Simulation summary

1. CdMg$_2$S$_4$Zn (space group P3m1, No. 156): DFT (PBE) cell volume V (8 atoms) 184.5 Å³
2. Ge$_2$La$_3$Nb$_2$ (space group Pbcm, No. 57): r2SCAN meta-GGA unit cell volume 722.7 Å³, number of atoms in the cell 28
3. SrMgIn6 (space group P4/mmm): r2SCAN meta-GGA unit cell volume 226.6 Å³, number of atoms in the cell 8
4. NbS$_4$Ta (space group Pm, No. 6): optPBE-vdW unit-cell volume 122.0 Å³, number of formula units Z 1
5. Dy$_2$Na$_3$SbTe$_6$ (space group C2/m, No. 12): r²SCAN+rVV10 unit cell volume 745.2 Å³, number of atoms in the cell 24
6. CsLi3Cd2Se4 (space group P3m1): r2SCAN meta-GGA conventional cell volume (10 atoms) 252.4 Å³, volume per atom 25.24 Å³
7. PbSb (space group P4/mmm, No. 123): r²SCAN+rVV10 unit cell volume (2 atoms) 61.88 Å³
8. AlB2-type B$_2$Ti: MACE-MPA-0 (machine-learned potential) unit-cell volume (Z = 1) 25.64 Å³
9. As$_7$O$_{20}$P (space group P1, No. 1): r2SCAN meta-GGA cell volume V 313.0 Å³, number of atoms in the cell 28
10. AgCuTl2S4 (space group I-42m): r2SCAN meta-GGA cell volume 382.8 Å³, number of formula units Z 2
11. LaAl3Ge3 (space group P63/mmc): r2SCAN meta-GGA conventional cell volume 323.3 Å³, number of atoms in the cell 14
12. LuFeGaO4 (space group Cm): vdW-DF unit cell volume 182.4 Å³, number of atoms in the cell 14, volume per atom 13.03 Å³
13. TiNbRu2 (space group Fm-3m): DFT (PBEsol) unit-cell volume 237.3 Å³, number of atoms in the cell 16
14. LaYAl2O6 (space group P4/mmm): MACE-MPA-0 (machine-learned potential) unit cell volume 106.9 Å³, number of formula units Z 1
15. In8GaSi (space group P1): DFT (PBEsol) conventional cell volume 240.1 Å³, number of formula units Z 1
16. Pd6Au5Al (space group Immm): r2SCAN meta-GGA unit cell volume 382.1 Å³, number of formula units Z 2
17. Au$_3$Zn (space group I4/mmm, No. 139): r2SCAN meta-GGA volume of the conventional unit cell (16 atoms) 266.2 Å³
18. InAlSb2 (space group Pmmn): HSE06 hybrid DFT (remark: doubtful: it relaxed to a cell whose proportions differ from the given one's by over 8%) unit cell volume 200.9 Å³, number of atoms in the cell 8
19. rock-salt BaS (space group Fm-3m): DFT (PBE) volume of the unit cell (Z = 4) 265.5 Å³
20. HfO$_4$Sn (space group R$\bar{3}$m, No. 166): DFT (PBEsol) conventional cell volume (hexagonal axes) 197.7 Å³, number of atoms in the cell 18
21. GaInN$_4$SnZn (space group Pm, No. 6): DFT (PBEsol) unit cell volume 107.4 Å³, number of formula units Z 1
22. CsNbS$_4$Ta (space group Pmm2, No. 25): r2SCAN meta-GGA unit cell volume (14 atoms) 346.8 Å³
23. F$_5$Rb (space group I4$_1$/amd, No. 141): optB88-vdW volume of the conventional unit cell (24 atoms) 374.5 Å³
24. K3MnCr2Se6 (space group C2/m): r2SCAN meta-GGA volume of the unit cell 572.4 Å³, number of formula units Z 2